First-principles data

## C₅H₆ClN₃O₂ (P1̄, No. 2)
r2SCAN+rVV10 results
mean Bader charge (C): 0.59 e
mean Bader charge (H): 0.08 e
mean Bader charge (O): -0.52 e
mean Bader charge (N): -0.75 e
mean Bader charge (Cl): -0.09 e